Sc3Cu2 in I4/mmm, at 4 GPa by PBEsol → volume 17.4 Å³/atom
LaOI in P4/nmm, at 600 K by r2SCAN+rVV10 → lattice thermal conductivity within one 100 nm grain (a) 3.1 W/(m K), lattice thermal conductivity within one 100 nm grain (b) 3.1 W/(m K), lattice thermal conductivity within one 100 nm grain (c) 0.48 W/(m K)
rhombohedral Ti2O3(0001)/cubic CdSe(111)A junction by r2SCAN+rVV10 (remark: this method failed a lab check: work of separation) → work of separation 1.19 J/m²
monoclinic HgLi2SiS2Se2 in C2 by PBEsol → energy relative to the Fmm2 order -1.318 meV/atom
tetragonal PdNi6Mo in P4/mmm by r2SCAN → states at the Fermi level 0.57 per eV per atom
CaCu2O4 in I41/a, N on O's site, in equilibrium with the phases into which the crystal would decompose by r2SCAN with HSE06 band edges → formation energy with Fermi level in mid gap 3.96 eV
monoclinic C15H10AgN5O4 in P2_1 by HSE06 → calculated least direct gap 3.47 eV, calculated band gap with spin-orbit coupling 3.34 eV
hexagonal RhCrAs in P-62m by r2SCAN → elastic constant (C11) 263 GPa, elastic constant (C12) 126 GPa, elastic constant (C13) 114 GPa, elastic constant (C33) 220 GPa, elastic constant (C44) 68.0 GPa